DFT results

amorphous Ge–Ta–O (18.7 at.% Ge, 12.5 at.% Ta and 68.8 at.% O) by r2SCAN+rVV10 (remark: a learned potential made the glass) -> dens. 5.355 g/cm^3, elastic modulus (E) 70.483 GPa, mean cation coordination number 4.768, mean bond length 1.849 Å, E_form -2.268 eV/atom
cubic SrLaIr4 in #216 by r2SCAN -> crystallographic density Dx 14.5 g/cm^3
monoclinic CsRbLi2TiSe4 in #3 by HSE06 -> crystallographic density Dx 3.640 g/cm^3, avg. NN distance rNN 2.711 Å, a 6.265 Å, unit cell dimension b 6.229 Å, lattice constant c 7.551 Å, conventional unit cell angle β 112.7 degrees
tetragonal Mg5Ga4Bi in #123 by r2SCAN -> crystallographic density Dx 4.97 g/cm^3